Computed values

Crystal  Space group  Theory  Result
WNi14Zn  P4/mmm  r2SCAN  Bader volume averaged over W sites 13.3 Å3; Bader volume averaged over Ni sites 10.8 Å3; Bader volume averaged over Zn sites 10.2 Å3
Mg3 Sc1  Fm3̄m  r2SCAN  Bader volume averaged over Sc sites 19.6 Å3; Bader volume averaged over Mg sites 23.4 Å3
Ga3 Ir4 Ni1  I4/mmm  r2SCAN  Bader volume averaged over Ni sites 9.6 Å3; Bader volume averaged over Ir sites 17.5 Å3; Bader volume averaged over Ga sites 9.5 Å3
C₁₃H₁₄AgClN₂O₄S₂  P1̄  r2SCAN+rVV10  Bader volume averaged over Ag sites 21.6 Å3; Bader volume averaged over C sites 9.9 Å3; Bader volume averaged over O sites 17.1 Å3; Bader volume averaged over N sites 12.7 Å3; Bader volume averaged over H sites 6.0 Å3; Bader volume averaged over S sites 23.7 Å3
Pt1 S6 Ta2  C2/m  r2SCAN+rVV10  Bader volume averaged over Pt sites 18.9 Å3; Bader volume averaged over Ta sites 11.6 Å3; Bader volume averaged over S sites 22.2 Å3
FeCo2Pd6  C2/m  r2SCAN  Bader volume averaged over Fe sites 10.2 Å3; Bader volume averaged over Co sites 11.1 Å3; Bader volume averaged over Pd sites 15.5 Å3
Ca3 Mg9 Pd2  Immm  r2SCAN  Bader volume averaged over Ca sites 16.6 Å3; Bader volume averaged over Mg sites 19.9 Å3; Bader volume averaged over Pd sites 54.9 Å3
Cu6 In6 La1  Immm  r2SCAN  Bader volume averaged over La sites 21.9 Å3; Bader volume averaged over Cu sites 14.9 Å3; Bader volume averaged over In sites 20.4 Å3